DFT results

DFT (r2SCAN) predicts that Tb3Ir4Ge13 (Pm-3n) has a states at Fermi level with spin-orbit coupling of 0.33 per eV per atom.
DFT (r2SCAN) gives Li3Ti4O8 (P-4m2) (wavelength: 555, thickness: 200) a redness a* of 35, a yellowness b* of 10, a chroma C* of 37 and a share of sunlight that a flat surface absorbs of 56 %.